1. BaCr2(SeO3)4 [P-1]: r²SCAN+U rigidity modulus 31.8 GPa, modulus of elasticity 80.5 GPa, transverse contraction ratio 0.26, crystal density 4.54 g/cc, bulk modulus B 52.1 GPa, universal anisotropy factor AU 1.0